compound & symmetry & theory & calculated band gap [eV] \\
\hline
Rh3NiCu2 & P4mm & revTPSS & 0.00 \\
ThPo₂Cl₂ & C2/m, monoclinic & r²SCAN+rVV10 & 0.00 \\